compound; space group; case; theory; remark; result
cubic Cd₄As₂I₃; Pa-3; -; B3LYP; -; computed band gap 2.05 eV
hexagonal YZrSnC; P6₃mc; -; DFT-HSE06; -; formation energy -0.80 eV per atom
monoclinic InGa₇N₈; Cm; -; DFT-r2SCAN; -; "percent change of axes for 1 percent of volume (a) 0.32; percent change of axes for 1 percent of volume (b) 0.34; percent change of axes for 1 percent of volume (c) 0.33"
Sc4Ru2Zn; R-3m; -; DFT-r2SCAN; -; "mean Bader charge (Sc) 1.41 e; mean Bader charge (Ru) -2.41 e; mean Bader charge (Zn) -0.80 e"
orthorhombic CaLaAg₃; Cmcm; -; DFT-r2SCAN; -; "unscreened plasma energy of free electrons 3.71 eV; least unscreened plasma energy over polarisations 3.42 eV; lowest plasmon 10.05 eV; plasmonic quality −ε1/ε2 at 633 nm 1.1; sunlight absorbed by an opaque piece 30 %; daylight through a 10 nm film 44 %"
tetragonal HfAsN; P4/nmm; -; WC; -; density of states within about 0.2 eV of the Fermi level 0.134 states/eV per atom
rhombohedral AgCu₂NiCl₆; R-3; -; r2SCAN+U; -; "site moments (Cu) -0.31 μB; site moments (Ni) 1.66 μB"
orthorhombic TiRu₅; Cmmm; -; DFT-PBEsol; -; density of states within about 0.2 eV of the Fermi level 1.056 states/eV per atom
Cu2SiS3; Cmc21; -3% biaxial strain in the (001) plane, other dimensions held; DFT-HSE06; -; lowest optical phonon at the zone centre (negative if imaginary) 66.76 cm⁻¹
trigonal TlCaMoCl₆; P-31c; -; r2SCAN+U+rVV10; -; mean electron effective mass 4.50 electron masses
tetragonal Ba₂MgS₂Br₂; I4/mmm; (100) biaxial strain, ε_∥ = +2%, ε_⊥ = 0; WC; -; computed smallest direct gap 2.665 eV
monoclinic calcium pyrotantalate; C2/m; holes; r2SCAN+SOC; -; "Seebeck coefficient at 900 K (doping 1e+18 per cm³) 857 μV/K; Seebeck coefficient at 900 K (doping 1e+19 per cm³) 658 μV/K; Seebeck coefficient at 900 K (doping 1e+20 per cm³) 461 μV/K; Seebeck coefficient at 900 K (doping 1e+21 per cm³) 268 μV/K"
orthorhombic TaRuSe₄; Pmn2₁; -; r2SCAN+rVV10; -; "states at the Fermi level per eV per atom of its element (Ru 4d) 0.24; states at the Fermi level per eV per atom of its element (Ta 5d) 0.18; states at the Fermi level per eV per atom of its element (Se 4p) 0.23"
Ti4P3; I-43d; neutral Ti vacancy, 28-atom cell, P-rich; SevenNet-0 (machine-learned potential); -; formation energy -0.11 eV
orthorhombic TaIr₃; Pmmn; -; PBEsol+SOC; -; density of states within about 0.4 eV of the Fermi level 0.614 states/eV per atom
monoclinic CoRuSb₄; P2/m; -; DFT-r2SCAN; -; "quadrupole coupling size (Co) 13.1 MHz; highest NQR line (Co) 2.76 MHz"
orthorhombic DyWB₄; Pbam; -; DFT-r2SCAN; -; "highest phonon frequency 889 cm-1; mean phonon frequency 465 cm-1; Debye temperature of the mean phonon frequency 893 K; widest phonon gap 101 cm-1; zero point energy 86.5 meV/atom; isochoric specific heat at 298 K 0.252 J/(g K)"
tetragonal KAg₂SbS₄; I-42m; -; r2SCAN+rVV10; -; "energy above hull 8 meV/atom; cohesive energy 3.27 eV/atom; density 4.26 g/cm³; formation energy with spin-orbit coupling -0.476 eV/atom"
monoclinic Li₃RhNp₂Se₆; C2/m; -; DFT-r2SCAN; -; "sizes of spin moments (with spin-orbit coupling, Rh) 0.17 μB; sizes of spin moments (with spin-orbit coupling, Np) 3.51 μB; net spin moment (with spin-orbit coupling) 7.75 μB per formula unit"
rubidium calcium fluoride (100) with a tantalum phosphide (101) overlayer; -; -; r2SCAN+rVV10; this method failed a lab check: work of separation; work of separation 0.814 J/m²
orthorhombic Cs₂HBO₂; Cmc2₁; -; r2SCAN shifted to the HSE06 gap; -; "refractive index at 589 nm (along a) 1.72; refractive index at 589 nm (along b) 1.69; refractive index at 589 nm (along c) 1.69"
trigonal SrMgAg₂In₂; P-3m1; -; DFT-r2SCAN; -; formation energy -0.32 eV per atom
rhombohedral Mg₂Sc₂Pt₃; R-3m; +3% (0001) biaxial strain; SCAN+rVV10; -; volume 18.7 Å³ per atom
orthorhombic LaAu₂Si; Cmcm; -; DFT-r2SCAN; -; states at the Fermi level 0.49 per eV per atom